DFT results

Within LDA, orthorhombic Au3In (No. 59) is found to have a density of electronic states g(E) within roughly 0.2 eV on either side of the Fermi level of 0.306 states/eV per atom.